Simulation summary

Ba3NiO4 (R-3) by r2SCAN+U -> percent expansion of the a axis for 1% volume expansion 0.26, percent change in lattice parameter c per 1% change in volume 0.49